First-principles data

## SnBiSbTe4 [R3m, rhombohedral], two-dimensional structure, 1 layer thick
LDA results
me*: 0.10 m0

## LiHf2N3 [Immm, orthorhombic]
PBE results
me*: 0.35 m0

## MgCdS2 [R-3m, rhombohedral]
r2SCAN results
me*: 0.31 m0

## ZnSiN2 [P3m1]
PBEsol results
me*: 0.24 m0